CaAgGaSe2S (P1) was studied in PET-OMat-S (machine-learned potential), where its lowest optical phonon at the zone centre (negative if imaginary) equals 31.48 cm⁻¹.
GdCuO2 (R-3m) (temperature: 300 K) was studied in DFT (r2SCAN), where its median free path (heat carriers) equals 150 nm, its median speed (heat carriers) equals 2.8 km/s and its median lifetime (heat carriers) equals 46 ps.
Within r2SCAN+rVV10, MgGa2Se4 (R-3m) is found to have a mean electron mass of 0.15 electron masses.
Ca2MnH6 (Fm-3m) was studied in hybrid DFT (HSE06), where its calculated least direct gap equals 2.14 eV.